DFT results

Q: What does r²SCAN give for Y6As3PSe2 (space group No. 12)?
A: The bulk modulus B0 is 84 GPa.

Q: What does MACE-MPA-0 (machine-learned potential) give for Sr3Sc4O9 (space group No. 146)?
A: The bulk modulus B0 is 124 GPa.

Q: What does r²SCAN+rVV10 give for K2MgSiTe2Se2 (space group No. 113)?
A: The bulk modulus B0 is 24 GPa.

Task: estimate the PET-OMat-S (machine-learned potential) result for Hf2Ni2Sn (space group No. 65).
Answer: bulk modulus B0 126 GPa

Task: estimate the r²SCAN result for Zr3RhPt2ZnAl2 (space group No. 38).
Answer: bulk modulus B0 162 GPa

Task: estimate the PET-MAD-S 1.6 (machine-learned potential) result for In2AlNP2 (space group No. 156).
Answer: bulk modulus B0 87 GPa

Q: What does r²SCAN+U+rVV10 give for Mo2O5 (space group No. 59)?
A: The bulk modulus B0 is 124 GPa.

Task: estimate the r²SCAN result for YZrGa3 (space group Cmcm).
Answer: bulk modulus B0 96 GPa